DFT results

Compound, Symmetry, Functional, Result
Ni5SiAs, P4/mmm, r²SCAN, energy above the convex hull 15 meV atom⁻¹; cohesive energy of the solid 4.74 eV per atom; N(EF) 0.56 per eV per atom; γ_band 9.31 mJ/(mol K²); D_calc 8.13 g/cm3
CuAuSb, F-43m, r²SCAN, energy above the convex hull 78 meV atom⁻¹; cohesive energy of the solid 3.26 eV per atom; N(EF) 0.36 per eV per atom; γ_band 2.55 mJ/(mol K²); D_calc 10.9 g/cm3; E_form (SOC) 0.031 eV per atom
RbCuZrTe2S, Cmcm, r2SCAN+rVV10, energy above the convex hull 19 meV atom⁻¹; cohesive energy of the solid 4.29 eV per atom; N(EF) 0.03 per eV per atom; γ_band 0.36 mJ/(mol K²); D_calc 5.43 g/cm3; E_form (SOC) -1.112 eV per atom
YNi9Zn2, R-3m, r²SCAN, energy above the convex hull 85 meV atom⁻¹; cohesive energy of the solid 4.22 eV per atom; N(EF) 0.72 per eV per atom; γ_band 20.3 mJ/(mol K²); D_calc 8.26 g/cm3
MnPt9Ge2, P4/mmm, r²SCAN, energy above the convex hull 65 meV atom⁻¹; cohesive energy of the solid 5.50 eV per atom; N(EF) 0.57 per eV per atom; γ_band 16.1 mJ/(mol K²); D_calc 17.89 g/cm3; E_form (SOC) -0.299 eV per atom
La2IrSi3, Fmmm, r²SCAN, energy above the convex hull 8 meV atom⁻¹; cohesive energy of the solid 5.82 eV per atom; N(EF) 0.30 per eV per atom; γ_band 4.32 mJ/(mol K²); D_calc 7.03 g/cm3; E_form (SOC) -0.982 eV per atom
MgRuIrO6, P-31c, r²SCAN, energy above the convex hull 89 meV atom⁻¹; cohesive energy of the solid 4.92 eV per atom; N(EF) 0.41 per eV per atom; γ_band 8.64 mJ/(mol K²); D_calc 7.53 g/cm3; E_form (SOC) -1.365 eV per atom
Co2NiPt9, P4/mmm, r²SCAN, energy above the convex hull 3 meV atom⁻¹; cohesive energy of the solid 5.56 eV per atom; N(EF) 1.03 per eV per atom; γ_band 29.2 mJ/(mol K²); D_calc 18.55 g/cm3; E_form (SOC) -0.108 eV per atom
YNiO3, R-3c, r2SCAN+U, energy above the convex hull 47 meV atom⁻¹; N(EF) 0.11 per eV per atom; γ_band 1.35 mJ/(mol K²); D_calc 6.19 g/cm3
ZrTi5Mn4, P4/mmm, r²SCAN, energy above the convex hull 30 meV atom⁻¹; cohesive energy of the solid 4.27 eV per atom; N(EF) 0.97 per eV per atom; γ_band 22.8 mJ/(mol K²); D_calc 6.11 g/cm3
LaY2Mg3Pt3, Amm2, r²SCAN, energy above the convex hull 11 meV atom⁻¹; cohesive energy of the solid 4.80 eV per atom; N(EF) 0.70 per eV per atom; γ_band 14.94 mJ/(mol K²); D_calc 8.19 g/cm3; E_form (SOC) -0.969 eV per atom
CaPd2Ge, Cmcm, r²SCAN, energy above the convex hull 70 meV atom⁻¹; cohesive energy of the solid 4.26 eV per atom; N(EF) 0.38 per eV per atom; γ_band 3.56 mJ/(mol K²); D_calc 7.23 g/cm3